DFT results

## rock-salt LaAs [Fm-3m]
optB88-vdW results
unit cell volume: 239.4 Å³
number of atoms in the cell: 8

## HgTiO3 [R-3]
DFT-HSE06 results
unit cell volume (hexagonal axes, 30 atoms): 368.8 Å³

## PbFCl-type LaSeF [P4/nmm]
DFT-r2SCAN results
unit cell volume (6 atoms): 123.8 Å³

## BaSrNb2O6 [P4/mmm]
MACE-MPA-0 (machine-learned potential) results
unit cell volume: 139.3 Å³
number of formula units Z: 1

## zinc-blende GaP [F-43m]
revTPSS results
unit cell volume (8 atoms): 161.8 Å³

## Cd8S4Se3Te [P3m1]
Stillinger-Weber (force field) results
unit cell volume: 430.6 Å³
number of formula units Z: 1
volume per atom: 26.91 Å³

## ScV2B6 [P6_3/mmc]
OFR2 results
unit cell volume (18 atoms): 151.3 Å³

## Ca2Au3InAl4 [P-4m2]
DFT-r2SCAN results
unit cell volume (Z = 1): 207.4 Å³

## CdZnIn4O8 [F-43m]
optB88-vdW results
unit cell volume: 782.7 Å³
number of formula units Z: 4

## NiAl2 [I4/mmm]
EAM (force field) results
unit cell volume: 92.32 Å³
number of atoms in the cell: 6
volume per atom: 15.39 Å³

## BAl3P3As [Pm]
r2SCAN+SOC results
unit cell volume: 150.2 Å³
number of formula units Z: 1
volume per atom: 18.77 Å³

## HfZr3O8 [Pm]
DFT-r2SCAN results
unit cell volume: 120.5 Å³
number of formula units Z: 1

## BAlP2 [R3m]
DFT-r2SCAN results
unit cell volume (hexagonal axes, 12 atoms): 192.0 Å³

## K2CuBiF6 [P4/mmm]
DFT-PBEsol results
unit cell volume (10 atoms): 181.2 Å³

## Sr3Nb2S7 [C2/m]
DFT-PBEsol results
unit cell volume: 550.9 Å³
number of formula units Z: 2

## K2BaI4 [Cc]
r2SCAN+rVV10 results
unit cell volume: 1151 Å³
number of atoms in the cell: 28
volume per atom: 41.10 Å³